Computed values

Within PET-OMAD-S+D3(BJ) (machine-learned potential), monoclinic In₃AlGa₂P₅Bi in #8 is found to have a unit-cell volume of 567.6 Å³ and a number of formula units Z of 2.
BaPbZr2O6 in Amm2 was studied in PBE, where its unit-cell volume equals 302.1 Å³ and its number of formula units Z equals 2.
Within r2SCAN, monoclinic LuScIn₂N₄ in #8 is found to have a unit-cell volume of 201.6 Å³, a number of formula units Z of 2 and a volume per atom of 12.60 Å³.
BaAl2TiO6 in P21/m was studied in rigid-ion Morse (force field), where its unit-cell volume (Z = 2) equals 259.0 Å³.